Simulation summary

[PBE] NaPd2Zn3 (space group P6/mmm): magnetization M = 0.0 μ_B/atom
[HSE06+D3] BiCdO2Cl (space group #99): magnetization M = 0.0 μ_B/atom